DFT results

DFT-r2SCAN run on YMn4Al8 (I4/mmm), (101) surface, ending in half a plane of Al over YMn2Al2 finished: workfunction = 3.96 eV
DFT-r2SCAN run on Nb5VRu4 (P4/mmm) finished: plasma energy ħω_p = 3.69 eV, rms Fermi velocity ⟨v_F²⟩^(1/2) = 2.97 ×10⁵ m/s, λ × ρ_0 = 12.4 ×10⁻¹⁶ Ω m², min. plasma freq. = 2.34 eV, maximum plasma frequency = 4.20 eV, ρλ product along the best axis = 9.50 ×10⁻¹⁶ Ω m²
a learned potential run on melt-quenched amorphous Si19Sb6Te51.8Se23.2 finished: volumetric mass density = 4.536 g/cm^3, atomic number density ρ_0 = 28.148 atoms/nm³, average coordination number = 2.540
r2SCAN+rVV10 run on TbTmGeI2 (P3m1) finished: ΔH_f = -1.42 eV/atom
r2SCAN+rVV10 with HSE06 band edges run on zinc-blende InSb (F-43m), C on Sb's site, in the growth that favours it most finished: defect formation energy at the valence band maximum (q = 0) = 3.02 eV, defect formation energy at the valence band maximum (q = -1) = 3.04 eV
DFT-r2SCAN run on Mg2Cd3S5 (R-3m), +2% biaxial strain in the (10-10) plane finished: total energy per atom referenced to zero strain = 7.152 meV atom⁻¹, average in-plane stress (tensile positive) = 2.881 GPa
DFT-HSE06 run on CrB-type manganese monoboride, Be incorporated on the Mn sublattice, 1 in 12 finished: near-Fermi-level density of states (DOS, window half-width ≈ 0.4 eV) = 0.243 states/eV per atom, spin polarisation in the vicinity of the Fermi level = -16.76 %, net spin magnetic moment per cell = 31.11 μ_B, largest atomic spin magnetic moment = 3.167 μ_B
DFT-r2SCAN run on ScNiRhAu (Pmmm) finished: stiffness coefficient c44 = 94.7 GPa, stiffness coefficient c55 = 108 GPa, stiffness coefficient c66 = 95.2 GPa
DFT-r2SCAN run on LaZn2Ge2 (I4/mmm) finished: La 5d orbital occupancy per atom = 2.3, lanthanum 5d band centre (filled states only, Fermi level at zero) = -2.79 eV, La 4f orbital occupancy per atom = 0.2, lanthanum 4f band centre (filled states only, Fermi level at zero) = -1.55 eV, Zn 3d orbital occupancy per atom = 10, zinc 3d band centre (filled states only, Fermi level at zero) = -7.87 eV
DFT-r2SCAN run on HgGaAlS4 (I-4) finished: ΔH_f = -0.83 eV/atom
DFT-r2SCAN run on UNi4Al (F-43m) finished: magnetic moment per atom = 0.09 Bohr magnetons per atom
DFT-r2SCAN run on PdAuF6 (P-1) finished: ΔH_f = -1.26 eV/atom
r2SCAN+rVV10 run on RbSnSe2S (P-1) finished: Pugh ratio (K/G) = 2.01, P-wave velocity V_P = 2.80 km/s, v_t = 1.53 km/s, average speed of sound = 1.71 km/s, Debye temperature = 164 K, κ_L,min = 0.34 W/m-K
r2SCAN+rVV10 run on HgRe2O8 (P-3) finished: E(VB) − E(VB−1) = 0.01 eV
r2SCAN + spin-orbit coupling run on Co3Ga (P63/mmc) finished: cobalt orbital moment m_orb for S ∥ c = 0.087 μ_B, local orbital moment on Co for spin quantisation along the a axis = 0.076 μ_B
r2SCAN+rVV10 run on C13H14MnNO3 (C2) finished: hole effective mass along the b axis = 7.7 m_e
DFT-HSE06 run on OsSe2Cl12 (Fdd2) finished: calculated minimum vertical gap between the valence and conduction bands = 1.51 eV
r2SCAN + spin-orbit coupling run on ThVO4Br (C2/m) finished: hole-band spin splitting = 0.00 meV, linear spin-splitting coefficient for holes = 0.00 eV Å, magnitude of the conduction-band spin splitting = 0.00 meV, spin-splitting coefficient α for conduction electrons = 0.00 eV Å
r2SCAN+rVV10 run on SrBiS2F (P4/nmm) finished: electron DOS effective mass = 1.2 m_e, effective density of states in the conduction band at 300 K = 3.2e+19 per cm³, energy separation between the two lowest conduction bands = 0.00 eV, hole eff. mass = 0.25 m_e, density of states effective mass of holes = 1.3 m_e, effective valence band density of states (300 K) = 3.9e+19 per cm³
DFT-r2SCAN run on AuAsO4 (I-4) finished: Fröhlich polaron constant α of conduction electrons = 1.59, electron polaron binding energy = 124 meV, hole Fröhlich parameter α_h = 2.32, mean longitudinal optical phonon energy = 77 meV
r2SCAN shifted to the HSE06 gap run on KAu(N3)4 (C2/c) finished: calculated optical absorption onset relative to E_g = 0.07 eV, direct absorption edge (α = 10 μm⁻¹) = 3.16 eV, direct-transition absorption coefficient α(589 nm) = 0.00 per μm, ideal solar cell efficiency η (thickness L = 0.5 μm, direct absorption) = 8.3 %
r2SCAN+rVV10 run on Cs2NpI4Cl2 (C2/m) finished: absolute local spin moment on Np including SOC = 2.77 μ_B
DFT-r2SCAN run on NbIr4Al5 (P4/mmm) finished: 4d-projected local density of states at the Fermi level per eV per niobium atom = 0.64, 5d-projected local density of states at the Fermi level per eV per iridium atom = 0.19, 3p-projected local density of states at the Fermi level per eV per aluminum atom = 0.072
DFT-r2SCAN run on Pt5ZnP (P4/mmm) finished: pressure derivative of the highest mode frequency = 3.7 cm-1/GPa, Grüneisen parameter γ_i of the highest-wavenumber mode = 2.57, lowest Grüneisen parameter among modes from 50 cm-1 upward = 2.36, K = 233 GPa